{"formula": "Cd6Se5S", "sg": "P31m", "xc": "PET-OMAD-S (machine-learned potential)", "unit-cell volume (Z = 1) [Å³]": 330.7, "volume per atom [Å³]": 27.56}
{"formula": "SnTaMoSe6", "sg": "P3m1, No. 156", "xc": "r2SCAN+rVV10", "unit-cell volume (Z = 1) [Å³]": 206.4}
{"formula": "ferrous orthotitanate (Fe2TiO4)", "sg": "Imma, No. 74", "xc": "LDA", "unit-cell volume (Z = 4) [Å³]": 276.1}
{"formula": "Sn3O5", "sg": "Pmn21, No. 31", "xc": "r2SCAN+rVV10", "unit-cell volume [Å³]": 221.9, "number of atoms in the cell": 16}
{"formula": "antiperovskite Ba3SnO", "sg": "Pm-3m", "xc": "r2SCAN", "unit-cell volume (5 atoms) [Å³]": 163.7}
{"formula": "Al2Sc", "sg": "P6/mmm, No. 191", "xc": "PET-OMAD-S (machine-learned potential)", "unit-cell volume (Z = 1) [Å³]": 53.58, "volume per atom [Å³]": 17.86}
{"formula": "InCuSrSeS2", "sg": "Cmc21, No. 36", "xc": "PET-OMat-S (machine-learned potential)", "unit-cell volume [Å³]": 531.2, "number of atoms in the cell": 24}
{"formula": "NiCo2Fe4Mn", "sg": "I4/mmm, No. 139", "xc": "MACE-MPA-0 (machine-learned potential)", "unit-cell volume (16 atoms) [Å³]": 184.2, "volume per atom [Å³]": 11.51}
{"formula": "Al3InP4", "sg": "I-42m, No. 121", "xc": "PET-OMat-S (machine-learned potential)", "unit-cell volume [Å³]": 353.5, "number of formula units Z": 2}
{"formula": "IrBiO4", "sg": "P21/c, No. 14", "xc": "r2SCANh", "unit-cell volume [Å³]": 303.6, "number of formula units Z": 4}
{"formula": "CdZn3Au2Pd6", "sg": "I4mm, No. 107", "xc": "r2SCAN+rVV10", "unit-cell volume [Å³]": 359.2, "number of formula units Z": 2}
{"formula": "AgMg2BaSi", "sg": "I4mm, No. 107", "xc": "PBEsol", "unit-cell volume (10 atoms) [Å³]": 244.0}
{"formula": "Zn4S3Te", "sg": "Amm2, No. 38", "xc": "r2SCAN+D3(BJ)+SOC", "unit-cell volume [Å³]": 341.6, "number of formula units Z": 2, "volume per atom [Å³]": 21.35}
{"formula": "TaS2F", "sg": "Imma", "xc": "PBEsol", "unit-cell volume [Å³]": 365.7, "number of formula units Z": 4}
{"formula": "Cd2SrBa3Sb4", "sg": "Cm, No. 8", "xc": "SevenNet-0 (machine-learned potential)", "unit-cell volume [Å³]": 748.0, "number of formula units Z": 2}
{"formula": "cubic antiperovskite Ba3NAs", "xc": "r2SCAN", "remark": "doubtful: two programs disagree under PBEsol", "unit-cell volume (Z = 1) [Å³]": 158.6}
{"formula": "Ca3Cu4Si4", "sg": "Immm", "xc": "r2SCAN", "unit-cell volume [Å³]": 398.0, "number of atoms in the cell": 22}
{"formula": "tetragonal barium tungsten oxide", "xc": "HSE06", "unit-cell volume [Å³]": 407.0, "number of atoms in the cell": 24}
{"formula": "scandium dioxide (ScO2)", "sg": "C2/m, No. 12", "xc": "vdW-DF2", "unit-cell volume [Å³]": 135.3, "number of formula units Z": 4}
{"formula": "TiCr5Ga2", "sg": "P-4m2", "xc": "MACE-MPA-0 (machine-learned potential)", "unit-cell volume (8 atoms) [Å³]": 102.1}
{"formula": "silicon dioxide (SiO2)", "sg": "I-42d, No. 122", "xc": "SCAN+rVV10", "unit-cell volume [Å³]": 175.7, "number of atoms in the cell": 12}
{"formula": "Mn2FePtNi2", "sg": "P3m1", "xc": "PET-OMat-S (machine-learned potential)", "unit-cell volume [Å³]": 76.42, "number of formula units Z": 1}
{"formula": "CdTl4I6", "sg": "P4/mnc, No. 128", "xc": "r2SCAN+rVV10", "unit-cell volume (22 atoms) [Å³]": 809.2}
{"formula": "lanthanum copper oxyselenide (LaCuOSe)", "sg": "P4/nmm, No. 129", "xc": "r2SCAN", "unit-cell volume (Z = 2) [Å³]": 144.9}
{"formula": "Ga2In2AsSbP2", "sg": "Pm, No. 6", "xc": "PET-OMat-S (machine-learned potential)", "unit-cell volume [Å³]": 212.1, "number of atoms in the cell": 8}
{"formula": "lithium metastannate (Li2SnO3)", "sg": "Immm, No. 71", "xc": "r2SCAN", "unit-cell volume (Z = 2) [Å³]": 115.4}
{"formula": "SbPbO2", "sg": "P63/mmc, No. 194", "xc": "MACE-MPA-0 (machine-learned potential)", "unit-cell volume (8 atoms) [Å³]": 153.1, "volume per atom [Å³]": 19.13}
{"formula": "LuB2C2", "sg": "P4/mbm, No. 127", "xc": "PET-MAD-S 1.6 (machine-learned potential)", "unit-cell volume [Å³]": 97.64, "number of formula units Z": 2}
{"formula": "Li5NaTePo2", "sg": "Imm2, No. 44", "xc": "optB88-vdW", "remark": "doubtful: the cell isn't fully relaxed", "unit-cell volume [Å³]": 473.5, "number of atoms in the cell": 18}
{"formula": "zinc metatitanate (ZnTiO3)", "sg": "Cmc21, No. 36", "xc": "PET-MAD-S 1.6 (machine-learned potential)", "unit-cell volume [Å³]": 210.6, "number of formula units Z": 4}
{"formula": "Y5Se6S2", "sg": "P4332", "xc": "r2SCAN", "unit-cell volume (52 atoms) [Å³]": 1523}
{"formula": "fcc ruthenium metal", "xc": "PBEsol", "unit-cell volume [Å³]": 53.47, "number of atoms in the cell": 4, "volume per atom [Å³]": 13.37}